DFT (r2SCAN) run on CuIn2Ge2P5 (C2) finished: electron mass in the lightest direction = 0.14 mₑ, electron mass in the heaviest direction = 0.33 mₑ, density-of-states mass of the electrons = 0.32 mₑ, electrons' distance to the next band at their edge = 1.88 eV, electrons' least distance to the next band, among the states near their edge = 0.97 eV, distance from the electrons' edge to the other spin's = 0.00 eV
DFT (r2SCAN) run on Li2PtH6 (Fm-3m) finished: electron mass in the lightest direction = 0.39 mₑ, electron mass in the heaviest direction = 0.39 mₑ, density-of-states mass of the electrons = 0.85 mₑ, electrons' distance to the next band at their edge = 4.91 eV, electrons' least distance to the next band, among the states near their edge = 4.79 eV, hole mass in the lightest direction = 0.69 mₑ
DFT (r2SCAN) run on RbPb4CuTe5 (I-4) finished: electron mass in the lightest direction = 0.16 mₑ, electron mass in the heaviest direction = 0.75 mₑ, density-of-states mass of the electrons = 1.17 mₑ, electrons' distance to the next band at their edge = 0.29 eV, electrons' least distance to the next band, among the states near their edge = 0.13 eV, hole mass in the lightest direction = 1.87 mₑ